DFT-r2SCAN gives Sr2AgCuSe2F2 [P-4m2] a n_o of 2.377 and an index of refraction for c-polarized light of 2.064.

DFT-r2SCAN gives stannite copper zinc silicon sulfide a n_o of 2.576 and an index of refraction for c-polarized light of 2.653.

DFT-r2SCAN gives LaYO2Te [I4mm] a n_o of 2.588 and an index of refraction for c-polarized light of 2.345.

DFT-r2SCAN predicts that Ca3Al3SbSi2O14 [P321] has a n_o of 1.717 and an index of refraction for c-polarized light of 1.728.

DFT-r2SCAN gives BaGa2SiSe6 [P1] a refractive index n for polarisation along θ = 52° from z, φ = −163° from x of 2.463, a refractive index n for polarisation along θ = 61° from z, φ = −47° from x of 2.468 and a refractive index n for polarisation along θ = 51° from z, φ = 69° from x of 2.554.

DFT-r2SCAN predicts that BaSi2P2 [P42mc] has a n_o of 3.163 and an index of refraction for c-polarized light of 3.016.

DFT-r2SCAN gives ordered Mg0.2Cd0.8S [I-4] a n_o of 2.244 and an index of refraction for c-polarized light of 2.244.

DFT-r2SCAN gives manganese tetraphosphide [Cc] a refractive index n for polarisation along θ = 75° from z, φ = 180° from x of 4.047, a refractive index n_b (E ∥ b) of 4.079 and a refractive index n for polarisation along θ = 15° from z, φ = 0° from x of 4.203.

DFT-r2SCAN predicts that SrLa2Se4 [I-42d] has a n_o of 2.730 and an index of refraction for c-polarized light of 2.717.

DFT-r2SCAN predicts that TlBiP2S6 [P21] has a refractive index n for polarisation along θ = 57° from z, φ = 180° from x of 2.523, a refractive index n_b (E ∥ b) of 2.575 and a refractive index n for polarisation along θ = 33° from z, φ = 0° from x of 2.597.

DFT-r2SCAN predicts that Ag2GeS3 [Cmc21] has a n_a of 2.616, a refractive index n_b (E ∥ b) of 2.663 and an index of refraction for c-polarized light of 2.764.

DFT-r2SCAN gives cesium 5-azidotetrazolate [P212121] a n_a of 1.542, a refractive index n_b (E ∥ b) of 1.613 and an index of refraction for c-polarized light of 1.642.

r²SCAN and r²SCAN+rVV10 predicts that Mg2HgTe3 [Cc] has a refractive index n_b (E ∥ b) of 2.550, a refractive index n for polarisation along θ = 87° from z, φ = 0° from x of 2.558 and a refractive index n for polarisation along θ = 3° from z, φ = 180° from x of 2.593.

DFT-r2SCAN predicts that Ba3Pb2(BO3)3Br [C2221] has a n_a of 1.915, a refractive index n_b (E ∥ b) of 1.917 and an index of refraction for c-polarized light of 1.925.

DFT-r2SCAN predicts that ordered ZnGeAs0.5P1.5 [C2] has a refractive index n for polarisation along θ = 12° from z, φ = 180° from x of 3.320, a refractive index n_b (E ∥ b) of 3.325 and a refractive index n for polarisation along θ = 78° from z, φ = 0° from x of 3.373.

DFT-r2SCAN predicts that tungsten(VI) dichloride dioxide [Pmc21] has a n_a of 1.785, a refractive index n_b (E ∥ b) of 1.884 and an index of refraction for c-polarized light of 1.944.

r²SCAN and r²SCAN+rVV10 gives MgAl2TeSe3 [P1] a refractive index n for polarisation along θ = 78° from z, φ = −94° from x of 2.297, a refractive index n for polarisation along θ = 78° from z, φ = −2° from x of 2.299 and a refractive index n for polarisation along θ = 17° from z, φ = 131° from x of 2.338.

DFT-r2SCAN predicts that BaCaCdSb2 [Cmc21] has a n_a of 3.285, a refractive index n_b (E ∥ b) of 3.268 and an index of refraction for c-polarized light of 3.195.

DFT-r2SCAN predicts that BaCu2SiSeS3 [P1] has a refractive index n for polarisation along θ = 5° from z, φ = 149° from x of 2.207, a refractive index n for polarisation along θ = 86° from z, φ = −1° from x of 2.478 and a refractive index n for polarisation along θ = 87° from z, φ = −91° from x of 2.514.